{"formula": "AgCu5", "sg": "P-6m2", "xc": "GGA-PBEsol", "volume of the conventional unit cell [Å³]": 74.27, "number of formula units Z": 1, "volume per atom [Å³]": 12.38}
{"formula": "Tl2Cd2S3O12", "sg": "P213", "xc": "B3LYP", "volume of the conventional unit cell [Å³]": 1202, "number of formula units Z": 4}